| Crystal | Symmetry | Case | Theory | Formation energy at the VBM for charge state +3 [eV] | Formation energy at the VBM for charge state +1 [eV] |
|---|---|---|---|---|---|
| BiYO4 | P2/c | Y_i, μ_i fixed by the host's decomposition phases | r2SCAN with HSE06 band edges | -1.08 | 2.84 |